Calculated properties

Formula & Symmetry & Theory & Conventional cell volume (20 atoms) [Å³] \\
\hline
Y3AlO6 (yttrium aluminum oxide) & Cm, monoclinic & MACE-MPA-0 (machine-learned potential) & 293.1 \\